Simulation summary

- triclinic CuTiPS5 in P-1: HSE06 hybrid DFT calculated bandgap in the monolayer limit 1.44 eV
- rhombohedral AgInTeSe in R3m, (11-20) slab, AgInTeSe termination above AgInTeSe: r2SCAN+rVV10 surface energy per unit area 0.2 J/m²
- ScAl3C3(0001) grown on ZnGa2O4(111): r2SCAN+rVV10 work of separation W_sep 3.87 J/m², d_min (film–substrate) 2.05 Å, interface dipole (ID) 0.103 eV
- rhombohedral CoTiF6 in R-3: r2SCAN+U E_f -3.2 eV per atom
- hexagonal AgAuAl2O4 in P-6m2, evaluated at temperature T = 600 K: r2SCAN meta-GGA 100 × F_cubic/F_harmonic at classical thermal displacements 20, percentage of the inverse lifetime of heat-carrying phonons due to four-phonon collisions 15, coherence contribution to lattice thermal conductivity in percent 3
- TiFe2B4 in Immm: r2SCAN with spin–orbit coupling orbital moment per Ti atom (M ∥ a) 0.006 Bohr magnetons
- hexagonal Zr6CoSe2 in P-62m: MACE-MPA-0 (machine-learned potential) E_f -0.7 eV per atom
- La2GeI2 in R-3m, As on Ge's site: HSE06 hybrid DFT charge-state transition level (0/+) referenced to the VBM 0.68 eV, charge-state transition level (0/+) under the CBM 0.02 eV